Simulation summary

C26H24CuN6O6 in P-1, no. 2 was studied in r²SCAN+rVV10, where its valence-band separation Ev1 − Ev2 within the VBM spin channel equals 0.75 eV and its energy spacing ΔE between the α- and β-spin valence-band tops equals 0.32 eV.
NH4MnAs3S6 in R3, no. 146 was studied in r²SCAN, where its valence-band separation Ev1 − Ev2 within the VBM spin channel equals 0.02 eV.
CaNiOTe in P21/m was studied in r²SCAN, where its valence-band separation Ev1 − Ev2 within the VBM spin channel equals 0.39 eV.
MgTi2VO6 in R3 was studied in r²SCAN+U, where its valence-band separation Ev1 − Ev2 within the VBM spin channel equals 0.10 eV.